DFT results

GaC5NH5I3 (space group P-1), Zn on Ga's site by r2SCAN+rVV10, against HSE06's band edges => defect's deepest level, from the nearer band edge 1.23 eV, defect's donor level, below the conduction-band bottom 3.65 eV, defect's acceptor level, above the valence-band top 1.23 eV, defect's classical barrier to capture 0.99 eV, peak energy of the acceptor's emission 1.81 eV
CuCdGaS₃ (space group Cm), Ag_{Cd} defect by r2SCAN, against HSE06's band edges => defect's deepest level, from the nearer band edge 0.54 eV, defect's acceptor level, above the valence-band top 0.54 eV, defect's classical barrier to capture 2.00 eV, peak energy of the acceptor's emission 0.79 eV